## BaCaTi2N4 (space group P4mm)
r2SCAN results
electronic permittivity: 7.64
ionic permittivity: 44.2
refractive index: 2.76
birefringence: 0.195
reflectance below the gap: 0.220
electronic polarisability: 19.4 Å³ per formula unit